Computed values

Mg₂NbO₃ (C2/m) was studied in DFT (r2SCAN), where its unit-cell volume equals 119.3 Å³, its number of formula units Z equals 2 and its volume per atom equals 9.945 Å³.
β-silicon nitride (P6₃/m) was studied in non-SCC DFTB (tight binding), where its unit cell volume (14 atoms) equals 146.5 Å³.
Within r2SCAN+rVV10, Mn₃CoSb₅ (P6₃mc) is found to have a volume of the unit cell (18 atoms) of 381.6 Å³.
TaAu (P4/mmm) was studied in r2SCAN+D3(BJ), where its unit cell volume (Z = 1) equals 34.12 Å³ and its volume per atom equals 17.06 Å³.
Within LAK, zincblende gallium nitride (F4̄3m) is found to have a volume of the conventional unit cell (Z = 4) of 94.85 Å³ and a volume per atom of 11.86 Å³.
PtAu (R3̄m) was studied in DFT (LDA), where its conventional cell volume (hexagonal axes, 6 atoms) equals 94.39 Å³ and its volume per atom equals 15.73 Å³.
Ag₂ZnGeS₃Se (Cm) was studied in PET-OMat-S+D3(BJ) (machine-learned potential), where its cell volume V equals 350.3 Å³ and its number of atoms in the cell equals 16.
Within PET-OMat-S (machine-learned potential), GaYN2 (P-6m2) is found to have a conventional cell volume of 59.17 Å³, a number of formula units Z of 1 and a volume per atom of 14.79 Å³.
Within SCAN+rVV10, TeAsI (P3m1) is found to have a volume of the unit cell of 95.52 Å³ and a number of atoms in the cell of 3.
Within DFT (r2SCAN), Ba2LaCu2TaO8 (P4/mmm) is found to have a unit cell volume of 190.3 Å³ and a number of formula units Z of 1.
InAl₄P₄As (R3m) was studied in DFT (PBEsol), where its volume of the unit cell (hexagonal axes) equals 656.2 Å³ and its number of atoms in the cell equals 30.
tetragonal TlS (I4/mcm) was studied in BEEF-vdW, where its volume of the unit cell equals 458.7 Å³ and its number of atoms in the cell equals 16.
HfTi3N4 (Pm-3m) was studied in DFT (r2SCAN), where its unit cell volume equals 80.96 Å³ and its number of atoms in the cell equals 8.
Within DFT (r2SCAN), Y₃Sc₂Al₃N₈ (Cm) is found to have a conventional cell volume of 397.2 Å³ and a number of formula units Z of 2.
ScHf₄C₅ (I4/m) was studied in DFT (r2SCAN), where its conventional cell volume equals 250.2 Å³, its number of formula units Z equals 2 and its volume per atom equals 12.51 Å³.
Within PET-OMAD-S (machine-learned potential), Re₂CrMoO₁₂ (I4/mmm) is found to have a cell volume of 411.4 Å³, a number of formula units Z of 2 and a volume per atom of 12.86 Å³.
AuAg (Pm3̄m) was studied in WC, where its cell volume equals 34.42 Å³ and its number of atoms in the cell equals 2.
V₅Te₂ (I4/mmm) was studied in rVV10, where its conventional cell volume (Z = 2) equals 252.3 Å³.
normal spinel Mg2SnO4 (Fd-3m) was studied in hybrid DFT (HSE06), where its unit cell volume (56 atoms) equals 628.3 Å³.
ThInSnSb (P2₁/m) was studied in DFT (r2SCAN), where its unit cell volume (8 atoms) equals 230.4 Å³ and its volume per atom equals 28.80 Å³.
Al₃Si₂As₃ (Pmn2₁) was studied in DFT (r2SCAN), where its conventional cell volume (Z = 2) equals 355.4 Å³.
LaAlH6 (R-3m) was studied in rSCAN, where its cell volume (hexagonal axes) equals 229.3 Å³, its number of atoms in the cell equals 24 and its volume per atom equals 9.555 Å³.
Within r2SCAN+U+rVV10, Na2CuPdBr6 (P21/c) is found to have a conventional cell volume of 482.8 Å³ and a number of formula units Z of 2.
Within DFT (r2SCAN), Ca₂Ir₃Pt₃B₄ (P6/mmm) is found to have a volume of the conventional unit cell (Z = 1) of 164.0 Å³.